{"formula": "monoclinic Sn2OI2", "sg": "C2/m", "xc": "r2SCAN+rVV10", "magnetic moment [μB per formula unit]": 0.00}
{"formula": "rhombohedral Ru2Co3Ni2", "sg": "R3m", "xc": "DFT (PBEsol)", "remark": "another spin order may be lower", "magnetic moment [μB per formula unit]": 4.95}
{"formula": "monoclinic CoPtCu4Al", "sg": "Pm", "xc": "DFT-LDA", "remark": "another spin order may be lower", "magnetic moment [μB per formula unit]": 1.40}
{"formula": "orthorhombic Fe2W2MoO12", "sg": "Pbcn", "xc": "r2SCAN+U", "magnetic moment [μB per formula unit]": 0.00}